Simulation summary

Compound; Symmetry; System; Theory; Result
rutile titanium dioxide; P42/mnm, no. 136; substitutional iridium impurity at the titanium site; HSE; "acceptor ionization energy (0/-) 1.83 eV; Ec − ε(0/-) 1.57 eV"
In3Sc5Ca; P63/mcm, no. 193; -; r²SCAN; "unsigned quadrupole coupling constant (QCC) of In 81.8 MHz; maximum indium nuclear quadrupole resonance (NQR) frequency 12.5 MHz"
Nd2CoS2O14Te2; P-1, no. 2; -; r2SCAN+U; "highest lattice vibrational frequency 1223 cm⁻¹; frequency of the highest longitudinal optical (LO) mode at the Γ point 1222 cm⁻¹; average phonon frequency 419 cm⁻¹; Debye temperature ΘD based on the mean phonon frequency ⟨ω⟩ 805 K; width of the largest phonon bandgap 201 cm⁻¹; vibrational energy at 0 K 78.0 meV/atom"
PdCaP2O7; Imma, no. 74; electron transport; HSE06 with spin–orbit coupling; "maximum power factor per unit relaxation time (PF/τ) at 300 K 6.8 ×10¹⁰ W/(m K² s); maximum power factor per unit relaxation time (PF/τ) at 600 K 8.1 ×10¹⁰ W/(m K² s); maximum power factor per unit relaxation time (PF/τ) at 900 K 7.4 ×10¹⁰ W/(m K² s)"